Computed values

SevenNet-0 (machine-learned potential) predicts that K2Rb2SeSO6 (P3m1) (remark: doubtful: the cell and its end members may not have kept one structure) has an energy of mixing from K4SeSO6 and Rb4SeSO6 in the P3m1 structure of -6.023 meV/atom.